Q: What does r²SCAN+rVV10 with HSE06 band edges give for a V_Sr center in Sr2Si2Se5 (P2_1/c, No. 14) (site 4e at 0.02 0.16 0.47) (remark: further charges may be stable)?
A: The PL band width W(300 K) for electron capture by the +1 state is 0.45 eV.

Q: What does r²SCAN with HSE06 band edges give for a V_Te center in LaAgOTe (P4/nmm, No. 129)?
A: The emission FWHM at 300 K for hole capture in charge state -1 is 0.32 eV.

Task: estimate the DD-RSH-CAM result for Ga on Si's site in α-Si3N4 (P31c) (site 6c at 0.09 0.83 0.29) (remark: further charges may be stable).
Answer: PL band width W(300 K) for electron capture by the 0 state 0.71 eV

Q: What does r²SCAN with HSE06 band edges give for a Nd_Sr center in SrMgSbF (P4/nmm, No. 129) (remark: further charges may be stable)?
A: The emission FWHM at 300 K for hole capture in charge state 0 is 0.32 eV.

Task: estimate the r²SCAN with HSE06 band edges result for Zr on Sc's site in KSc2F7 (Cmmm).
Answer: emission FWHM at 300 K for hole capture in charge state 0 0.69 eV

Task: estimate the r²SCAN with HSE06 band edges result for a Ge_Li center in Li2GeO3 (Cmc2_1, No. 36) (remark: further charges may be stable).
Answer: PL band width W(300 K) for electron capture by the +3 state 0.64 eV

Task: estimate the r²SCAN with HSE06 band edges result for N vacancy in Mg3BN3 (P63/mmc) (site 2c at 1/3 2/3 0.25) (remark: further charges may be stable).
Answer: PL band width W(300 K) for electron capture by the +2 state 0.57 eV

Task: estimate the r²SCAN with HSE06 band edges result for a Cl_O center in Ca2ZrO4 (Pbam, No. 55) (site 4g at 0.23 0.04 0) (remark: further charges may be stable).
Answer: emission FWHM at 300 K for hole capture in charge state 0 0.66 eV

Q: What does r²SCAN with HSE06 band edges give for a Si_i center in andalusite (Al2SiO5)?
A: The emission FWHM at 300 K for hole capture in charge state +1 is 0.83 eV.

Task: estimate the r²SCAN with HSE06 band edges result for a Mo_Ta center in BaTaF7 (Pa-3, No. 205) (remark: Its formation energy is below zero at every Fermi level, so either the crystal takes up this defect in bulk, or a competing phase that would limit it isn't listed).
Answer: emission FWHM at 300 K for hole capture in charge state 0 0.73 eV

Q: What does r²SCAN with HSE06 band edges give for a Zr_i center in SrZr(PO4)2 (P-1, No. 2)?
A: The emission FWHM at 300 K for hole capture in charge state +3 is 0.75 eV.

Q: What does r²SCAN with HSE06 band edges give for a Zr_Pr center in NaPrO2 (I4_1/amd, No. 141) (remark: further charges may be stable)?
A: The emission FWHM at 300 K for hole capture in charge state 0 is 0.66 eV.

Task: estimate the r²SCAN with HSE06 band edges result for a Sb_Ge center in Sr3GeO5 (P4/ncc, No. 130) (remark: further charges may be stable).
Answer: emission FWHM at 300 K for hole capture in charge state -1 0.63 eV

Q: What does DD-RSH-CAM give for a Ti_i center in Si2(CN2)N2 (Aea2, No. 41)?
A: The emission FWHM at 300 K for hole capture in charge state +1 is 1.01 eV.

Q: What does HSE give for a W_Ta center in B-Ta2O5 (C2/c, No. 15)?
A: The emission FWHM at 300 K for hole capture in charge state 0 is 0.72 eV.

Task: estimate the HSE result for a Se_i center in Cd4TeSe3 (P-43m, No. 215).
Answer: PL band width W(300 K) for electron capture by the +1 state 0.32 eV

Task: estimate the r²SCAN+rVV10 with HSE06 band edges result for Te on W's site in 2H-WTe2 (P63/mmc).
Answer: emission FWHM at 300 K for hole capture in charge state -1 0.27 eV

Task: estimate the r²SCAN with HSE06 band edges result for a P_N center in 4H-AlN (P6_3mc, No. 186) (site 2a at 0 0 0.31).
Answer: PL band width W(300 K) for electron capture by the +1 state 0.56 eV

Task: estimate the r²SCAN with HSE06 band edges result for a Nb_Hf center in RbLiHfS3 (Cmcm, No. 63).
Answer: emission FWHM at 300 K for hole capture in charge state 0 0.43 eV

Task: estimate the r²SCAN with HSE06 band edges result for Mg on Al's site in BeAl2SiN4 (I-42m) (remark: further charges may be stable).
Answer: PL band width W(300 K) for electron capture by the 0 state 0.60 eV

Q: What does r²SCAN with HSE06 band edges give for a Sb_Sn center in BaCu2SnS4 (P3_121, No. 152)?
A: The emission FWHM at 300 K for hole capture in charge state 0 is 0.27 eV.

Q: What does r²SCAN with HSE06 band edges give for Sr vacancy in Sr3P6O6N8 (P-3) (site 2d at 1/3 2/3 0.12)?
A: The PL band width W(300 K) for electron capture by the -1 state is 0.71 eV.

Q: What does r²SCAN with HSE06 band edges give for Mg on La's site in Ca2LaNbO6 (Pc)?
A: The PL band width W(300 K) for electron capture by the 0 state is 0.74 eV.

Task: estimate the r²SCAN with HSE06 band edges result for interstitial S in antifluorite Na2S (Fm-3m) (remark: further charges may be stable).
Answer: emission FWHM at 300 K for hole capture in charge state -2 0.44 eV